C6H12N2O8S3Zn [P21] was studied in r2SCAN+rVV10, where its hole band mass in a direction inclined at 3° to [100] equals 2.5 mₑ, its hole effective mass at 3° from the normal to the ab plane equals 8.3 mₑ and its hole effective mass along b equals 25 mₑ.
Within r2SCAN+U, orthorhombic Ba2FeInO5 [Imma] is found to have an a-axis hole mass mh,a of 0.42 mₑ and an effective hole mass along the crystallographic c axis of 0.62 mₑ.
monoclinic C8H4F3N [P21/c] was studied in r2SCAN+rVV10, where its a-axis hole mass mh,a equals 1.3 mₑ and its hole effective mass along b equals 18 mₑ.
Within DFT-r2SCAN, orthorhombic NaCu2O2 [Pnma] is found to have a hole effective mass along b of 1.3 mₑ and an a-axis hole mass mh,a of 2.3 mₑ.
Within r2SCAN+rVV10, monoclinic Sr2CaAl2As4 [C2/m] is found to have a mh* (9° from c) of 0.30 mₑ, a hole effective mass along b of 1.0 mₑ and a mh at 9° to the (100) plane normal of 1.1 mₑ.
Within DFT-r2SCAN, orthorhombic GdScO3 [Imma] is found to have an a-axis hole mass mh,a of 0.70 mₑ, an effective hole mass along the crystallographic c axis of 1.6 mₑ and a hole effective mass along b of 2.8 mₑ.
Within DFT-r2SCAN, orthorhombic LaMg3As3 [Pnma] is found to have an a-axis hole mass mh,a of 0.24 mₑ, an effective hole mass along the crystallographic c axis of 1.1 mₑ and a hole effective mass along b of 2.6 mₑ.
trigonal TlInSnBr6 [P312] was studied in r2SCAN+rVV10, where its hole eff. mass (ab plane) equals 4.1 mₑ and its effective hole mass along the crystallographic c axis equals 4.4 mₑ.
monoclinic Ca2CoNbO6 [P21/m] was studied in r2SCAN+U, where its hole effective mass along b equals 0.70 mₑ, its mh* (9° from c) equals 5.0 mₑ and its mh at 9° to the (100) plane normal equals 11 mₑ.